LaSnPt2 (space group #123) by PBE → cell volume (4 atoms) 87.52 Å³
Ta2Ru3Al (space group #123) by PBEsol → unit-cell volume (Z = 1) 88.44 Å³